Simulation summary

Q: What does r2SCAN give for hafnium(IV) oxide (HfO2) (No. 31) (at 600 K)?
A: The third-order anharmonic force in classically sampled thermal configurations as a percent of the harmonic force is 17, the four-phonon percentage of the total scattering rate of heat-carrying phonons is 8 and the percentage contribution of tunneling to thermal conductivity is 7.

Q: What does r2SCAN+U give for MgMn4O8 (No. 166)?
A: The per-atom electron population of the occupied Mn(3d) states is 4.9, the centre of gravity of the occupied Mn 3d states with respect to the top of the valence band is -4.96 eV, the per-atom electron population of the occupied O(2p) states is 5.0 and the centre of gravity of the occupied O 2p states with respect to the top of the valence band is -4.66 eV.

Q: What does PBEsol+DMFT give for RuCoAl (No. 63) (+1.6% biaxial strain in the (001) plane, other dimensions held)?
A: The maximum PM-phase persistent d-shell moment is 1.289 μ_B, the instantaneous d-shell moment (maximum over sites) is 1.776 μ_B and the quasiparticle mass enhancement factor m*/m_b is 2.952.

Q: What does r2SCAN+U+rVV10 give for NiSn2F6 (No. 147)?
A: The energy of exfoliation is 20.8 meV/Å², the exfoliation energy per atom is 68 meV/atom and the depth of the monolayer valence band maximum below the vacuum level is 7.27 eV.

Q: What does PBE0 give for cubic zirconium(IV) carbide?
A: The calculated VBM–CBM gap is 0.00 eV.

Task: estimate the r2SCAN+SOC result for n-type conduction in beta1-Cu3Al (remark: The undoped crystal's own electrons and holes change the coefficient by 10 μV/K or more up to 10²¹ per cm³ at 300 K, up to 10²¹ at 600 K and up to 10²¹ at 900 K, and the second set's often at heavier doping and lower temperature too. Those values hang on the overlap, and on giving electrons and holes the same relaxation time. r2SCAN can close a real gap).
Answer: Seebeck coefficient S at T = 900 K and doping concentration 1e+18 cm⁻³ 0 μV K⁻¹, Seebeck coefficient S at T = 900 K and doping concentration 1e+19 cm⁻³ 0 μV K⁻¹, Seebeck coefficient S at T = 900 K and doping concentration 1e+20 cm⁻³ 0 μV K⁻¹ and Seebeck coefficient S at T = 900 K and doping concentration 1e+21 cm⁻³ 0 μV K⁻¹

Task: estimate the r2SCAN result for Hf2Ti3Ni2 (C2/m).
Answer: magnetic moment 0.00 μB per atom

Q: What does HSE06 give for Rb2V2BrCl5 (Amm2) (remark: not the ground state; doubtful: the run may have ended in a false, metastable or unconverged electronic or spin state)?
A: The largest on-site spin moment is 2.086 μ_B.

Task: estimate the r2SCAN result for CaPd5Sn (No. 123).
Answer: L* 79, CIE 1976 a* coordinate -1, CIE b* 4 and CIELAB chroma C* 5

Task: estimate the r2SCAN+rVV10 result for Ca3MgBr6Cl2 (No. 12).
Answer: mean net atomic charge of Ca from Bader analysis 1.58 e, mean net atomic charge of Mg from Bader analysis 1.72 e, mean net atomic charge of Br from Bader analysis -0.81 e and mean net atomic charge of Cl from Bader analysis -0.82 e

Task: estimate the r2SCANh result for CuAlAs2 (No. 113) (remark: without LO-TO splitting).
Answer: ω_max(Γ) 343 cm⁻¹

Task: estimate the r2SCAN+U result for CaCoF5 (P21/c).
Answer: E_above_hull 14 meV/atom and ρ 3.31 g cm⁻³

Q: What does r2SCAN give for NaLiCuF4 (No. 74)?
A: The E(VB) − E(VB−1) in the spin channel of the valence-band maximum is 0.39 eV.

Q: What does r2SCAN give for Nb2MoRu (No. 123)?
A: The L* is 84, the CIE 1976 a* coordinate is 0.00, the CIE b* is 6 and the CIELAB chroma C* is 6.

Q: What does r2SCAN+D4 give for Y4N3 (R-3m)?
A: The energy of exfoliation is 142.7 meV/Å² and the exfoliation energy E_exf (dispersion term omitted) is 131.30 meV/Å².

Q: What does r2SCAN with hybrid band edges give for amorphous La0.6Ta0.4O1.9 on GaN (remark: a learned potential made the glass)?
A: The valence band step from La0.6Ta0.4O1.9 to GaN is 0.847 eV.

Q: What does r2SCAN give for ScHf2Fe4Si4 (C2/m)?
A: The plasma energy ħω_p is 1.71 eV, the root-mean-square Fermi velocity is 2.92 ×10⁵ m/s, the λ × ρ_0 is 51.4 ×10⁻¹⁶ Ω m², the smallest intraband plasma frequency is 1.08 eV, the highest plasma frequency ω_p in any direction is 2.50 eV and the product of bulk resistivity and mean free path (ρ_0λ) along the optimal axis is 26.0 ×10⁻¹⁶ Ω m².

Task: estimate the r2SCAN result for dimagnesium silicate (Mg2SiO4) (No. 164).
Answer: first moment of the normalized magnesium partial phonon density of states 325 cm⁻¹, first moment of the normalized silicon partial phonon density of states 588 cm⁻¹ and first moment of the normalized oxygen partial phonon density of states 510 cm⁻¹

Task: estimate the PET-MAD-S 1.6 (machine-learned potential) result for Ca4RuIrRh2N4 (No. 69).
Answer: G_VRH 54.55 GPa, E_Hill 141.2 GPa, Γ-point frequency of the computational cell's topmost phonon branch 852.0 cm⁻¹, mixing enthalpy with respect to Pmmm Ca2IrRhN2 and Pmmm Ca2RuRhN2 -8.776 meV/atom, Poisson's ratio (Hill) 0.294 and longitudinal acoustic velocity (polycrystalline average) 5.460 km/s

Task: estimate the r2SCAN result for GdRu2 (No. 194).
Answer: lattice parameter a 5.260 Å and c 8.964 Å
In experiments on it, a = 5.276, c = 8.904 Å (MgZn2 type (C14)).

Q: What does r2SCAN give for Lu(CO3)(OH) (No. 19)?
A: The E_above_hull is 0.0 meV/atom, the energy of cohesion is 5.96 eV per atom and the ρ is 6.02 g cm⁻³.

Q: What does r2SCAN give for TiRu7O16 (No. 71)?
A: The magnetic moment is 0.08 μB per atom.

Task: estimate the r2SCAN result for a (10-10)-oriented 4H-zinc monosulfide surface (outermost layer a half layer of Zn2S2, subsurface ZnS).
Answer: calculated E_g,surf 2.74 eV

Task: estimate the DD-RSH-CAM result for Mg_Pr in Pr2(HPO3)3·H2O (No. 14) (site 4e at 0.32 0.08 0.27) (remark: further charges may be stable; 4f levels left out).
Answer: ε(0/1-) − E_v 2.37 eV and E_c − ε(0/1-) 7.45 eV

Task: estimate the HSE06+SOC result for n-type conduction in Y3GaO6 (No. 36).
Answer: Seebeck coefficient S at T = 300 K and doping concentration 1e+18 cm⁻³ -395 μV K⁻¹, Seebeck coefficient S at T = 300 K and doping concentration 1e+19 cm⁻³ -205 μV K⁻¹ and Seebeck coefficient S at T = 300 K and doping concentration 1e+20 cm⁻³ -65 μV K⁻¹

Q: What does r2SCAN with HSE06 band edges give for F_S in lithium hexathiohypodiphosphate (Li4P2S6) (No. 164) (site 6i at 0.44 0.56 0.75, in the growth that favours it most) (remark: further charges may be stable)?
A: The formation energy for E_F in the middle of the band gap is 1.25 eV.

Task: estimate the r2SCAN+rVV10 result for C12H18AgN5O3S (No. 31).
Answer: electron mass parallel to the a-axis 3.3 mₑ and effective electron mass in the c direction 4.4 mₑ

Task: estimate the HSE06 result for Be_B-Mg_B in h-boron nitride (No. 194) (remark: Be_B–Mg_B(+2) can rearrange into a lower defect).
Answer: binding energy of the complex (Be_B^× + Mg_B^• + h⁺ → (Be_B–Mg_B)^••, positive if bound) 1.25 eV

Task: estimate the r2SCAN+SOC result for chalcopyrite In0.5Al0.5As.
Answer: undoped thermopower at 900 K with ∇T along a -490 μV K⁻¹ and Seebeck tensor component S_cc at 900 K without doping -465 μV K⁻¹

Task: estimate the r2SCAN result for Cu2HgGeSe3S (No. 8).
Answer: magnetic moment 0.00 μB per atom

Q: What does r2SCAN give for Y2Rh6BC (No. 225)?
A: The density of states at the Fermi level is 0.65 per eV per atom.

Task: estimate the r2SCAN result for Zr6MoRh5 (Cmmm).
Answer: EFG tensor eigenvalue V_zz for Mo -0.75 ×10²¹ V/m², η of the EFG at Mo 0.49, Mo quadrupolar coupling constant C_Q (absolute value) 0.400 MHz and highest zero-field quadrupole resonance frequency of the Mo nuclei 0.115 MHz